Computed values

r²SCAN+DMFT at 600 K with a fixed double counting predicts that Ti2WCo9 (space group P-3m1) (double counting: fixed, bands: r2scan, kelvin: 600) has a magnetic ions' share of the states at the poorer edge of the gap by DMFT, taken as 0 if there is no gap or a wide band sets it of 0.00 %.

r²SCAN+DMFT at 600 K with a fixed double counting predicts that YCo$_{2}$NiZn$_{2}$ (space group Cmmm, orthorhombic) (double counting: fixed, bands: r2scan, kelvin: 600) has a magnetic ions' share of the states at the poorer edge of the gap by DMFT, taken as 0 if there is no gap or a wide band sets it of 0.00 %.

PBEsol+DMFT at 600 K with a fixed double counting gives MnPdSb$_{6}$ (space group Pn$\bar{3}$, cubic) (double counting: fixed, kelvin: 600) a magnetic ions' share of the states at the poorer edge of the gap by DMFT, taken as 0 if there is no gap or a wide band sets it of 0.00 %.

r²SCAN+DMFT at 600 K predicts that Ba$_{4}$Mo$_{3}$TcO$_{12}$ (space group Im$\bar{3}$m, cubic) (double counting: following, bands: r2scan, kelvin: 600) has a magnetic ions' share of the states at the poorer edge of the gap by DMFT, taken as 0 if there is no gap or a wide band sets it of 0.00 %.

PBEsol+DMFT at 600 K predicts that Li7Nb12O24 (space group P-1) has a magnetic ions' share of the states at the poorer edge of the gap by DMFT, taken as 0 if there is no gap or a wide band sets it of 0.00 %.

PBEsol+DMFT at 600 K with a fixed double counting predicts that NbVFeAl$_{5}$ (space group I4mm, tetragonal) (double counting: fixed, bands: pbesol, kelvin: 600) has a magnetic ions' share of the states at the poorer edge of the gap by DMFT, taken as 0 if there is no gap or a wide band sets it of 0.00 %.

PBEsol+DMFT at 600 K with a fixed double counting predicts that NbFe$_{6}$Ge$_{6}$ (space group P6/mmm, hexagonal) has a magnetic ions' share of the states at the poorer edge of the gap by DMFT, taken as 0 if there is no gap or a wide band sets it of 0.00 % and a mean lasting moment of the Fe atoms by DMFT of 1.21 μB.

r²SCAN+DMFT at 600 K gives Cu$_{2}$NiO$_{3}$ (space group Pmmn, orthorhombic) a magnetic ions' share of the states at the poorer edge of the gap by DMFT, taken as 0 if there is no gap or a wide band sets it of 53 %.

r²SCAN+DMFT at 600 K predicts that Ba3Fe2Sc2Ge2O5 (space group I4/mmm) (double counting: following, bands: r2scan, kelvin: 600) has a magnetic ions' share of the states at the poorer edge of the gap by DMFT, taken as 0 if there is no gap or a wide band sets it of 0.00 %.

r²SCAN+DMFT at 600 K with a fixed double counting predicts that Co$_{5}$Ti$_{7}$N$_{6}$ (space group P4/mmm, tetragonal) (double counting: fixed, bands: r2scan, kelvin: 600) has a magnetic ions' share of the states at the poorer edge of the gap by DMFT, taken as 0 if there is no gap or a wide band sets it of 0.00 %.

r²SCAN+DMFT at 600 K with a fixed double counting predicts that NiPd$_{2}$Ag (space group P4/mmm, tetragonal) (double counting: fixed, bands: r2scan, kelvin: 600) has a magnetic ions' share of the states at the poorer edge of the gap by DMFT, taken as 0 if there is no gap or a wide band sets it of 0.00 %.

r²SCAN+DMFT at 600 K with a fixed double counting gives MnPd$_{4}$Te (space group I4/mmm, tetragonal) (double counting: fixed, bands: r2scan, kelvin: 600) a magnetic ions' share of the states at the poorer edge of the gap by DMFT, taken as 0 if there is no gap or a wide band sets it of 0.00 % and a mean lasting moment of the Mn atoms by DMFT of 4.10 μB.